DFT results

Cs2CdGe3S8 in P212121 by vdW-DF-cx => formation energy -0.7 eV per atom
Fe₁₂NiGe₃ in Pm3̄m by r²SCAN => colour CIELAB (L*) 81, colour CIELAB (a*) -4, colour CIELAB (b*) 4, colour CIELAB (C*) 6
PtSeS in P3m1, holes by HSE06 with spin–orbit coupling => highest power factor over relaxation time (with a coefficient of at least 100 microvolt per K, 300 K) 5.5 ×10¹⁰ W/(m K² s)
Li₂CaO₂ in P3̄m1, (101̄1) surface by G0W0@r²SCAN, with the vacuum from r²SCAN (remark: about 0.3 eV less on a face of like energy) => surface ionisation energy by G0W0 5.87 eV, surface electron affinity by G0W0 -1.85 eV
La2Zn2AlIn in Cm by r²SCAN => density of states within about 0.4 eV of the Fermi level 0.544 states/eV per atom, shear modulus (Hill average) 39.57 GPa, Young's modulus (Hill average) 96.03 GPa, energy of mixing from LaZnAl and LaZnIn in the C2/m structure 5.568 meV/atom, Poisson's ratio (Hill average) 0.213, longitudinal speed of sound in a polycrystal 4.159 km/s
Ba2NdMoO6 in P-1, (1-11) surface, ending in O over O and O by r²SCAN+U => outer atoms move out from slab middle (O) -0.45 Å
Cs₂W₃O₉(TeO₃) in P6₃ by HSE => electronic permittivity 3.75
Ra₂PdO₃ in Immm, (010) surface, 8.2 Å thick film by HSE (remark: doubtful: this k-mesh is coarse for a metal) => surface electron affinity 1.9 eV
CaP₅ in P2₁/m by r²SCAN => shear modulus 28.7 GPa, Young's modulus 70.6 GPa, Poisson ratio 0.23, density 2.61 g/cm³, hydrostatic bulk modulus 35.6 GPa, universal anisotropy index 1.7
K₂NbBr₂Cl₄ in C2/m by r²SCAN+rVV10 => nearest neighbours (Nb–Cl) 2.41 Å, nearest neighbours (Nb–Br) 2.60 Å, nearest neighbours (K–Cl) 3.30 Å
Cu₃InO₆ in C2/m by r²SCAN (remark: the magnetic order is undecided) => net magnetic moment 0.1 μB per atom
Cs₃PS₃ in R3m by DFT-LDA => calculated widest gap near the Fermi level 2.291 eV, calculated gap between filled and empty levels 2.291 eV
Er₁₀Ru₁₀C₁₉ in Cm by r²SCAN => elastic constant (C44) 109 GPa, elastic constant (C55) 110 GPa, elastic constant (C66) 94.5 GPa, elastic constant (C15) -0.6 GPa, elastic constant (C25) 0.3 GPa, elastic constant (C35) 0.1 GPa
ordered SrS₀.₈Te₀.₂ in I4/m by BEEF-vdW => formation energy -2.2 eV per atom
ordered Ga₀.₇₅Al₀.₂₅P in P4̄3m, Hᵢ center by DD-RSH-CAM => transition level above valence band (+1/-1) 1.39 eV, transition level below conduction band (+1/-1) 0.99 eV
CePu₂Br₆ in C2/m by HSE => calculated gap of one spin 4.87 eV
ordered Hf₀.₅Ti₂.₅Sn₂ in P4/m, -0.75% (001) biaxial strain by DFT-LDA => density of states within about 0.2 eV of the Fermi level 0.985 states/eV per atom
cadmium carbodiimide (CdCN₂) in R3̄m by r²SCAN => shear modulus 24 GPa, Young's modulus 65 GPa
O₀.₆₆₆₇Zr₀.₁₆₆₇Si₀.₁₆₆₇ glass, As(Si) center, mean of the individual site values by HSE (remark: this method missed its lab check; a learned potential made the glass) => vertical level above valence band (charge 0 to +1) 1.07 eV, vertical level below conduction band (charge 0 to +1) 4.50 eV, vertical level above valence band (charge 0 to -1) 4.56 eV, vertical level below conduction band (charge 0 to -1) 1.00 eV, vertical level above valence band (charge -1 to 0) 0.43 eV, vertical level below conduction band (charge -1 to 0) 5.14 eV
Y₂NbIr₄Ge₃ in P4̄m2 by r²SCAN => interband ε2 (0.5 eV) 54, interband ε2 (0.75 eV) 25, interband ε2 (1 eV) 23, interband ε2 (1.25 eV) 18, interband ε2 (1.5 eV) 16, interband ε2 (2 eV) 14
MnNi₁₅Sn₄ in P4/mmm by r²SCAN => volume 12 Å³ per atom
K₄CdN₂ in R3̄m by rMS-RPBEl (remark: doubtful) => hole mass (harmonic mean over directions) 4.173 m_e
GaAlB₂N₄ in R3m by GGA-PBEsol => lowest optical phonon at the zone centre (negative if imaginary) 120.7 cm⁻¹, mean electronic relative permittivity 5.123, mean lattice thermal conductivity at 300 K 29.29 W/(m K), lattice thermal conductivity across the c axis at 300 K 34.60 W/(m K), mean lattice thermal conductivity at 300 K with a single isotope of each element 30.26 W/(m K), long-wavelength refractive index (mean over directions) 2.264
C₁₅H₁₃BrO₄ in P1̄ by r²SCAN+rVV10 shifted to the HSE06 gap => refractive index at long wavelengths 1.74, electronic permittivity 3.03, refractive index at 589 nm 1.77, birefringence at long wavelengths 0.255, birefringence at 589 nm 0.285, Abbe number 31
Ba₅SnTe₆ in C2/m by r²SCAN+rVV10 => elastic constant (C11) 57.6 GPa, elastic constant (C12) 17.4 GPa, elastic constant (C13) 26.3 GPa, elastic constant (C22) 57.6 GPa, elastic constant (C23) 26.2 GPa, elastic constant (C33) 49.0 GPa
strontium orthogermanate (Sr₂GeO₄) in P2₁/c, N(O) center, at (0.28, 0.52, 0.06) on a 4e lattice site by HSE => transition level above valence band (0/-1) 3.03 eV, transition level below conduction band (0/-1) 2.49 eV
NiPt4Al5 in P4/mmm by PET-OMat-S (machine-learned potential) => elastic constant C44 78.31 GPa, Poisson's ratio (Hill average) 0.420
amorphous C60Si31H9 at 2.423 g/cm³ by r²SCAN+rVV10 (remark: a learned potential made the glass; this method failed its lab check; its conductivities tend to be low) => Allen-Feldman thermal conductivity (600 K) 1.20 W/(m K)
Sm3SbO7 in Cmcm, (011) surface by r²SCAN (remark: 4f levels left out) => surface ionization energy 6.0 eV
Eu₂CrSnO₆ in Fm3̄m by r²SCAN+U => volume 12 Å³ per atom
W2Ir4CuNi in P4/nmm, +3% biaxial strain in the (001) plane by MGGAC => density of states within about 0.4 eV of the Fermi level 0.573 states/eV per atom
Cu₅AgAl₆ in P2/m by r²SCAN => plasma frequency 5.80 eV, rms Fermi velocity 8.68 ×10⁵ m/s, resistivity times mean free path 14.1 ×10⁻¹⁶ Ω m², lowest plasma frequency 5.50 eV, highest plasma frequency 6.29 eV, resistivity times mean free path along best axis 11.6 ×10⁻¹⁶ Ω m²